formula  space group  system  functional  remark  result
Ag<sub>2</sub>BAsS<sub>4</sub>  Pmn2<sub>1</sub>  -  DFT (r2SCAN)  -  average electron effective mass 0.66 mₑ
Sc<sub>2</sub>SbS  R-3m  -  DFT (r2SCAN)  -  η<sub>Q</sub>(S) 0.00; size of the S NMR quadrupolar coupling C<sub>Q</sub> 2.93 MHz; highest S NQR frequency 1.46 MHz
vanadium cobalt platinum hydride V<sub>2</sub>CoPtH  P4/mmm  -  DFT (r2SCAN)  -  real part ε<sub>1</sub> of the complex permittivity for 633 nm light 1.8; imaginary part of the dielectric constant at a wavelength of 633 nm 35
Te<sub>2</sub>SO<sub>7</sub>  Pmn2<sub>1</sub>  O interstitial, under the most favorable growth conditions for the defect  r2SCAN+rVV10 with HSE06 band edges  further charges may be stable  energy of formation for net charge +1 with the electron chemical potential at the VBM 1.56 eV; energy of formation for net charge 0 with the electron chemical potential at the VBM 2.84 eV; energy of formation for net charge -1 with the electron chemical potential at the VBM 4.81 eV; energy of formation for net charge -2 with the electron chemical potential at the VBM 6.56 eV
LiO<sub>2</sub>Cl  Cmcm  -  rev-vdW-DF2  doubtful: the differences between the cells may be largely numerical noise or rounding  lowest optical-branch frequency at the BZ center (negative for an imaginary mode) 94.11 1/cm
PdC<sub>10</sub>N<sub>2</sub>H<sub>8</sub>Cl<sub>4</sub>  P-1  -  r2SCAN+rVV10  -  C 2p PDOS per atom integrated over occupied states 2.6; normalized first moment of the occupied C 2p projected density of states about the VBM -5.80 eV; Cl 3p PDOS per atom integrated over occupied states 5.3; normalized first moment of the occupied Cl 3p projected density of states about the VBM -3.04 eV
HgZn<sub>3</sub>Se<sub>3</sub>Te  P3m1  -  DFT (r2SCAN)  -  formation enthalpy -0.59 eV per atom
silver nickel oxide Ag<sub>2</sub>NiO<sub>2</sub>  C2/m  -  DFT (r2SCAN)  -  net magnetic moment μ 0.00 μ_B/atom
titanium niobium gallium carbide Ti<sub>2</sub>Nb<sub>2</sub>GaC<sub>3</sub>  P6<sub>3</sub>/mmc  -  DFT (r2SCAN)  -  CIELAB lightness 81; CIELAB a* -4; CIELAB b* 12; C*<sub>ab</sub> 13
La-Mg-Sn compound La<sub>2</sub>MgSn<sub>2</sub>  P4/mbm  -  DFT (r2SCAN)  -  average imaginary part of the interband relative permittivity (800–2500 nm) 18
SrInI2Br  Cmcm  -  r2SCAN+rVV10  -  in-plane electron mass 0.44 mₑ; electron effective mass for density of states calculations 0.63 mₑ; effective density of states for electrons at T = 300 K 1.2e+19 cm⁻³; energy separation between the two lowest conduction bands 0.61 eV; m<sub>h</sub>* 1.4 mₑ; in-plane m<sub>h</sub>* 1.6 mₑ
Ba<sub>6</sub>Bi<sub>2</sub>AsN  P2<sub>1</sub>/c  -  r2SCAN+rVV10  -  electric field gradient (EFG) V<sub>zz</sub> at bismuth nuclei -10.2 ×10²¹ V/m²; η<sub>Q</sub>(Bi) 0.94; size of the Bi NMR quadrupolar coupling C<sub>Q</sub> 104 MHz; highest Bi NQR frequency 16.1 MHz; electric field gradient (EFG) V<sub>zz</sub> at arsenic nuclei 2.18 ×10²¹ V/m²; η<sub>Q</sub>(As) 0.50